{"formula": "tetragonal KEuCo2O6", "sg": "P4/mmm", "xc": "r2SCAN", "unit cell volume [Å³]": 106.5, "number of formula units Z": 1}
{"formula": "hexagonal Sn2S", "sg": "P63/mmc", "xc": "r2SCAN", "unit cell volume [Å³]": 146.6, "number of formula units Z": 2, "volume per atom [Å³]": 24.43}
{"formula": "Na2CuInP2", "sg": "P-4m2", "xc": "PW91", "unit cell volume [Å³]": 121.7, "number of formula units Z": 1, "volume per atom [Å³]": 20.28}
{"formula": "monoclinic Sr3Au2O4", "sg": "C2/m", "xc": "r2SCAN", "unit cell volume [Å³]": 322.2, "number of formula units Z": 2}
{"formula": "trigonal La2STeH2", "sg": "P-3m1", "xc": "PBEsol", "unit cell volume (6 atoms) [Å³]": 117.0}
{"formula": "zinc blende AlAs", "sg": "F-43m", "xc": "PBE+D3", "unit cell volume (Z = 4) [Å³]": 185.2}
{"formula": "SiO2", "sg": "P21", "xc": "SevenNet-0 (machine-learned potential)", "unit cell volume [Å³]": 189.0, "number of formula units Z": 4}
{"formula": "tetragonal TaRhCoHg", "sg": "I-4m2", "xc": "BEEF-vdW", "unit cell volume [Å³]": 125.1, "number of atoms in the cell": 8, "volume per atom [Å³]": 15.64}
{"formula": "tetragonal YCo2Al2", "sg": "I4/mmm", "xc": "mBEEF", "unit cell volume (Z = 2) [Å³]": 156.7}
{"formula": "tetragonal ordered Cs1.5K0.5PtH2", "sg": "P-4m2", "xc": "PET-OMAD-S (machine-learned potential)", "unit cell volume (10 atoms) [Å³]": 275.3}
{"formula": "monoclinic ScBi3O6", "sg": "P21/c", "xc": "PBEsol", "unit cell volume (Z = 2) [Å³]": 288.5, "volume per atom [Å³]": 14.43}
{"formula": "tetragonal SnBi2Te4", "sg": "I-4m2", "xc": "PET-OMat-S (machine-learned potential)", "unit cell volume (14 atoms) [Å³]": 504.9}
{"formula": "hexagonal Cs3Rh2F9", "sg": "P63/mmc", "xc": "r2SCAN", "unit cell volume (Z = 2) [Å³]": 553.8}
{"formula": "tetragonal TiMnRh2", "sg": "P4/mmm", "xc": "r2SCAN", "unit cell volume (Z = 1) [Å³]": 57.32}
{"formula": "rhombohedral KHBr2", "sg": "R-3m", "xc": "r²SCAN+D3(BJ)", "unit cell volume (hexagonal axes) [Å³]": 419.5, "number of atoms in the cell": 12}
{"formula": "trigonal Mg3Hg3S4Se2", "sg": "P3m1", "xc": "HSE06", "unit cell volume [Å³]": 306.0, "number of atoms in the cell": 12}
{"formula": "cubic Y3TlSi", "sg": "Pm-3m", "xc": "PBEsol", "unit cell volume (Z = 1) [Å³]": 149.0}
{"formula": "tetragonal MgSc2Hf", "sg": "P4/mmm", "xc": "vdW-DF3-opt2", "unit cell volume (4 atoms) [Å³]": 90.74, "volume per atom [Å³]": 22.68}
{"formula": "trigonal HfTi2S3Se3", "sg": "P3m1", "xc": "r²SCAN+D3(BJ)", "unit cell volume [Å³]": 194.5, "number of atoms in the cell": 9}
{"formula": "rhombohedral Nb2NTe2", "sg": "R-3m", "xc": "PBE", "unit cell volume (hexagonal axes) [Å³]": 309.0, "number of atoms in the cell": 15}
{"formula": "monoclinic CaWSbO6", "sg": "C2/c", "xc": "r²SCAN+U", "unit cell volume [Å³]": 481.3, "number of atoms in the cell": 36}
{"formula": "trigonal RbZnAlBr6", "sg": "P312", "xc": "HSE06", "unit cell volume [Å³]": 301.4, "number of formula units Z": 1}
{"formula": "Cl", "sg": "Cmce", "xc": "HSE06+D3", "unit cell volume (8 atoms) [Å³]": 252.2}
{"formula": "CsCl-type InSb", "xc": "r2SCAN", "unit cell volume (2 atoms) [Å³]": 53.69, "volume per atom [Å³]": 26.85}